With r²SCAN+DMFT at 600 K with a fixed double counting, paramagnetic, we obtain for Mo2Zr2C3 (C2/m, #12) a paramagnetic DMFT band gap of 0.0 eV, a DMFT mass renormalization of 1.07, a largest instantaneous local magnetic moment along one axis from DMFT of 1.73 μ_B and a largest persistent on-site moment along one axis in the paramagnetic DMFT solution of 0.09 μ_B.
Calculations on CeSi3N5 (P2_12_12_1, #19) (for T = 600 K) with r2SCAN meta-GGA yield a cubic anharmonicity of the forces at classical thermal amplitudes as a percentage of the harmonic term of 17, a percentage contribution of four-phonon processes to the scattering of heat-carrying phonons of 8 and a Wigner coherence term as a percentage of total κ_L of 22.
With r2SCAN meta-GGA, we obtain for pseudowollastonite-type BaGeO3 an enthalpy of formation of -2.50 eV per atom.
With r²SCAN+SOC, we obtain for Ag2SrGeSe4 (I222, #23) (remark: The undoped crystal's own electrons and holes change the coefficient by 10 μV/K or more up to 10¹⁹ per cm³ at 600 K and up to 10¹⁹ at 900 K, and the second set's often at heavier doping and lower temperature too. Those values hang on the gap, and on giving electrons and holes the same relaxation time. r2SCAN usually makes a gap too narrow. HSE06 gives these bands a gap of 0.73 eV) an undoped thermopower at room temperature with ∇T along c of -218 μV K⁻¹, an undoped thermopower at 600 K with ∇T along c of -151 μV K⁻¹ and an undoped thermopower at 900 K with ∇T along c of -122 μV K⁻¹.
Calculations on Mo2YSbO9 (C2/c, #15) with r2SCAN meta-GGA yield a distance to the convex hull of 0.0 meV atom⁻¹, a cohesive energy of 5.73 eV per atom, a density of 4.48 g/cc and a ΔE_f with SOC of -2.385 eV per atom.
Calculations on Pd3BiP (Imma) with r2SCAN meta-GGA yield a partial DOS of Pd 4d states at E_F per eV and Pd atom of 0.21, a partial DOS of Bi 6s states at E_F per eV and Bi atom of 0.016, a partial DOS of Bi 6p states at E_F per eV and Bi atom of 0.52 and a partial DOS of P 3p states at E_F per eV and P atom of 0.34.
With r2SCAN meta-GGA, we obtain for Ba3Te4O11 (P-1, #2) an enthalpy of formation of -1.95 eV per atom.
With r2SCAN meta-GGA, we obtain for Ca11Si9As16 (P1, #1) a theoretical E_g of 0.88 eV.
Calculations on n-type conduction in cubic NiP2 (Pa-3, #205) with r²SCAN+SOC (remark: The undoped crystal's own electrons and holes change the coefficient by 10 μV/K or more up to 10²⁰ per cm³ at 300 K, up to 10²¹ at 600 K and up to 10²¹ at 900 K, and the second set's often at heavier doping and lower temperature too. Those values, of which some even have their sign reversed, hang on the overlap, and on giving electrons and holes the same relaxation time. r2SCAN can close a real gap. HSE06 gives these bands no gap) yield a thermopower at room temperature for a doping level of 1e+18 cm⁻³ of 85 μV K⁻¹, a thermopower at room temperature for a doping level of 1e+19 cm⁻³ of 82 μV K⁻¹, a thermopower at room temperature for a doping level of 1e+20 cm⁻³ of 39 μV K⁻¹ and a thermopower at room temperature for a doping level of 1e+21 cm⁻³ of -58 μV K⁻¹.
Calculations on Cu2PdHf (Pmmn, #59) with r2SCAN meta-GGA yield an absolute value of the nuclear quadrupole coupling constant of palladium of 175 MHz, a highest nuclear quadrupole resonance frequency of palladium of 48.8 MHz, an electric field gradient V_zz at Cu of 1.47 ×10²¹ V/m², an asymmetry parameter of the electric field gradient at Cu of 0.26, an absolute value of the nuclear quadrupole coupling constant of copper of 7.83 MHz and a highest nuclear quadrupole resonance frequency of copper of 3.96 MHz.
With r²SCAN+rVV10, we obtain for Ce2LiKSe4 (Cmcm, #63) an electron band mass of 1.00 m_0.
Calculations on lutetium substituting for barium (Lu_{Ba}) in tetragonal WBaO4 (1/4 substitution) with TASK yield a theoretical largest gap near E_F of 4.225 eV and a theoretical HOMO-LUMO gap of 0.000 eV.
Calculations on phosphorus substituting for oxygen (P_{O}) (next to 1 Ag and 3 Ga) in GaInAg2O4 (P-3m1, #164) (1/16 substitution) with r2SCAN meta-GGA yield a theoretical largest gap near E_F of 0.280 eV and a theoretical HOMO-LUMO gap of 0.000 eV.
With r2SCAN meta-GGA, we obtain for Cu4KP2 (R-3m, #166) (without spin polarization) a density of 5.10 g/cc, a cohesive energy of 3.58 eV per atom and an electronic DOS g(E_F) of 0.228 per eV per atom.
With r²SCAN with HSE06 band edges, we obtain for antisite selenium on the silicon sublattice (Se_{Si}) in olivine-type Mg2SiSe4 a zero-phonon line for hole capture in charge state -1 of 1.69 eV, a Franck-Condon shift d_FC for capture of a hole by a center of charge -1 of 0.88 eV, an average phonon energy for hole capture in charge state -1 of 13 meV, a lower bound to the Huang-Rhys S factor for hole capture at a centre in charge state -1 of 66.7, a classical barrier height E_b for nonradiative h⁺ capture at q = -1 of 0.19 eV and a free-to-bound emission peak (radiative hole capture, initial q = -1) of 0.81 eV.
With HSE06 hybrid DFT, we obtain for a neutral gallium vacancy defect (Vac_{Ga}) in Ga2AgRh2 (P4/mbm, #127) (vs. pure elements, 30 atoms/cell) (remark: doubtful: it includes the strain energy of another functional's geometry) a formation enthalpy of 2.96 eV.